Compound & Space group & System & Theory & Result \\
\hline
orthorhombic Te₂SeO₇ & Pmn2₁, #31 & - & r2SCAN+rVV10, harmonic & ratio of the lowest phonon gap's upper edge to its lower (1 if there is no gap) by r2SCAN 1.06; zero-point energy by r2SCAN 68.6 meV per atom; vibrational entropy at 298 K by r2SCAN 219 J/(mol K) \\
triclinic iron scandium tin oxide (FeSc₂SnO₆) & P1, #1 & - & r2SCAN+U & isochoric heat capacity (50 K) 20 J/(mol K); isochoric heat capacity (100 K) 69 J/(mol K); isochoric heat capacity (200 K) 151 J/(mol K); isochoric heat capacity (298 K) 193 J/(mol K); isochoric heat capacity (600 K) 233 J/(mol K); isochoric heat capacity (1000 K) 243 J/(mol K) \\
tetragonal MnFeCoNi intermetallic & I4̄m2, #119 & at 3 GPa & PBEsol+DMFT & electronic heat capacity coefficient γ 62.56 mJ/(mol K²) \\
triclinic KC₃O₅N₄H & P1̄, #2 & - & r2SCAN meta-GGA & isochoric heat capacity (50 K) 59 J/(mol K); isochoric heat capacity (100 K) 101 J/(mol K); isochoric heat capacity (200 K) 146 J/(mol K); isochoric heat capacity (298 K) 182 J/(mol K); isochoric heat capacity (600 K) 263 J/(mol K); isochoric heat capacity (1000 K) 308 J/(mol K) \\